DFT (r2SCAN) run on Pt4CuZn8 in Pmm2, #25 finished: energy above hull = 77 meV/atom, cohesive energy = 3.35 eV/atom, states at Fermi level = 0.23 per eV per atom, unenhanced Sommerfeld coefficient = 7.0 mJ/(mol K²), density = 12.14 g/cm³, formation energy with spin-orbit coupling = -0.380 eV/atom
DFT (r2SCAN) run on Y6In3Al in P21/m finished: energy above hull = 83 meV/atom, cohesive energy = 4.01 eV/atom, states at Fermi level = 0.55 per eV per atom, unenhanced Sommerfeld coefficient = 12.8 mJ/(mol K²), density = 5.53 g/cm³
r2SCAN+rVV10 run on ordered Ba0.5Ca0.5Te in R-3m, #166 finished: isochoric heat capacity (50 K) = 26.4 J/(mol K), isochoric heat capacity (100 K) = 41.2 J/(mol K), isochoric heat capacity (200 K) = 47.4 J/(mol K), isochoric heat capacity (298 K) = 48.8 J/(mol K), isochoric heat capacity (600 K) = 49.6 J/(mol K), isochoric heat capacity (1000 K) = 49.8 J/(mol K)
DFT (r2SCAN) run on LaIr2P2 in I4/mmm finished: energy above hull = 71 meV/atom, cohesive energy = 6.07 eV/atom, states at Fermi level = 0.35 per eV per atom, unenhanced Sommerfeld coefficient = 4.15 mJ/(mol K²), density = 10.99 g/cm³, formation energy with spin-orbit coupling = -1.072 eV/atom
DFT (r2SCAN) run on CaPdAuSn2 in P4/nmm finished: energy above hull = 87 meV/atom, cohesive energy = 3.82 eV/atom, states at Fermi level = 0.41 per eV per atom, unenhanced Sommerfeld coefficient = 4.75 mJ/(mol K²), density = 8.36 g/cm³, formation energy with spin-orbit coupling = -0.597 eV/atom
r2SCAN+rVV10 run on NH4CN7 in P21, #4 finished: isochoric heat capacity (50 K) = 35 J/(mol K), isochoric heat capacity (100 K) = 70 J/(mol K), isochoric heat capacity (200 K) = 112 J/(mol K), isochoric heat capacity (298 K) = 143 J/(mol K), isochoric heat capacity (600 K) = 212 J/(mol K), isochoric heat capacity (1000 K) = 260 J/(mol K)
r2SCAN, harmonic, at constant volume run on Nb3Tc4Ga2 in I4/mmm, #139 finished: harmonic heat capacity at 298 K by r2SCAN = 208.8 J/(mol K)
DFT (r2SCAN) run on La2Ni2Ge3 in Cmcm, #63 finished: energy above hull = 114 meV/atom, cohesive energy = 4.80 eV/atom, states at Fermi level = 0.42 per eV per atom, unenhanced Sommerfeld coefficient = 7.00 mJ/(mol K²), density = 7.39 g/cm³
r2SCAN+rVV10 run on SrThBr6 in Pmma finished: vibrational entropy (50 K) = 59.2 J/(mol K), vibrational entropy (100 K) = 151.2 J/(mol K), vibrational entropy (200 K) = 274.4 J/(mol K), vibrational entropy (298 K) = 351.2 J/(mol K), vibrational entropy (600 K) = 488.8 J/(mol K), vibrational entropy (1000 K) = 590.4 J/(mol K)
DFT (r2SCAN) run on VNi12Cu3 in P4/mmm, #123 finished: energy above hull = 37 meV/atom, cohesive energy = 4.53 eV/atom, states at Fermi level = 0.85 per eV per atom, unenhanced Sommerfeld coefficient = 32.2 mJ/(mol K²), density = 9.15 g/cm³
r2SCAN, harmonic, at constant volume run on BiSc6S4 in Cmcm, #63 finished: harmonic heat capacity at 298 K by r2SCAN = 249 J/(mol K)
r2SCAN, harmonic, at constant volume run on Li2Mg3Si2 in R3m, #160, element: Li finished: harmonic heat capacity at 298 K by r2SCAN = 154.0 J/(mol K)
r2SCAN, quasi-harmonic to first order, at constant pressure, with the electrons' part, if any run on ordered ZnSe0.5S0.5 in P-4m2, #115 finished: heat capacity at constant pressure at 300 K by r2SCAN = 46.6 J/(mol K)
r2SCAN+rVV10 run on massicot (lead(II) oxide) (PbO) finished: vibrational entropy (50 K) = 12.4 J/(mol K), vibrational entropy (100 K) = 27.4 J/(mol K), vibrational entropy (200 K) = 50.4 J/(mol K), vibrational entropy (298 K) = 67.0 J/(mol K), vibrational entropy (600 K) = 99.8 J/(mol K), vibrational entropy (1000 K) = 124.6 J/(mol K) [experiment: standard entropy = 68.7 J/(mol K) (massicot, 298 K)]
DFT (r2SCAN) run on Ca3Zn4Si2 in C2/m, #12 finished: energy above hull = 25 meV/atom, cohesive energy = 2.82 eV/atom, states at Fermi level = 0.30 per eV per atom, unenhanced Sommerfeld coefficient = 6.30 mJ/(mol K²), density = 3.85 g/cm³
DFT (r2SCAN) run on Sr2Pd12P7 in P-3, #147 finished: energy above hull = 24 meV/atom, cohesive energy = 4.33 eV/atom, states at Fermi level = 0.54 per eV per atom, unenhanced Sommerfeld coefficient = 26.7 mJ/(mol K²), density = 8.22 g/cm³
r2SCAN+rVV10 run on SrAgBiSe3 in P21/m finished: vibrational entropy (50 K) = 48.6 J/(mol K), vibrational entropy (100 K) = 120.0 J/(mol K), vibrational entropy (200 K) = 212.4 J/(mol K), vibrational entropy (298 K) = 270.0 J/(mol K), vibrational entropy (600 K) = 373.8 J/(mol K), vibrational entropy (1000 K) = 450.0 J/(mol K)
PBEsol+DMFT run on WMo2S2Te4 in P3m1, #156, uniaxial [11-20] strain of +2%, laterally clamped finished: electronic heat capacity coefficient γ = 1.539 mJ/(mol K²)
PBEsol+DMFT run on CrRuFe2 in P4/mmm, +2.4% uniaxial strain along [110], other dimensions held finished: electronic heat capacity coefficient γ = 22.524 mJ/(mol K²)
DFT (r2SCAN) run on BaPb2BrF5 in P4/nmm, #129 finished: vibrational entropy (50 K) = 53.1 J/(mol K), vibrational entropy (100 K) = 131.4 J/(mol K), vibrational entropy (200 K) = 250.2 J/(mol K), vibrational entropy (298 K) = 331.2 J/(mol K), vibrational entropy (600 K) = 482.4 J/(mol K), vibrational entropy (1000 K) = 595.8 J/(mol K)
DFT (r2SCAN) run on Tl3CeRh2S6 in C2/m, #12 finished: energy above hull = 70 meV/atom, cohesive energy = 4.11 eV/atom, states at Fermi level = 0.26 per eV per atom, unenhanced Sommerfeld coefficient = 7.3 mJ/(mol K²), density = 7.13 g/cm³, formation energy with spin-orbit coupling = -0.849 eV/atom
PBEsol+DMFT run on HfV3Cd2C2 in P3m1, #156 finished: electronic heat capacity coefficient γ = 20.672 mJ/(mol K²)
PBEsol+DMFT run on Fe4Al3Si in P4/mmm finished: electronic heat capacity coefficient γ = 34.560 mJ/(mol K²)
r2SCAN+rVV10 run on B0.901N0.099:H glass (29 at.% H, ρ = 2.025 g/cm³) (remark: a learned potential made the glass) finished: vibrational entropy at 300 K = 0.704 k_B per atom, zero-point energy = 175 meV/atom